Simulation summary

PBEsol+DMFT gives Mn2RhAuSb2 (P-4m2, No. 115) a largest lasting moment of a d shell in the paramagnet of 3.907 μB and a largest instantaneous moment of a d shell of 4.000 μB.